DFT results

Ca3In12Ga in #123; r2SCAN; hyperbolic spectral bandwidth Δ(ħω): 0.00 eV; mean interband ε″ (800–2500 nm): 88
Zn3FeCr8S16 in R3m; r2SCAN; Zn-projected ⟨ω_ph⟩: 152 cm^-1; Fe-projected ⟨ω_ph⟩: 182 cm^-1; Cr-projected ⟨ω_ph⟩: 236 cm^-1; S-projected ⟨ω_ph⟩: 277 cm^-1
CuInGeS4 in #82; PBEsol; lowest zone-center optical phonon frequency (negative if imaginary): 83.85 cm^-1
PtMnTe4 in #10; PBEsol (remark: not the ground state); net magnetic moment μ: 0.54 μB/atom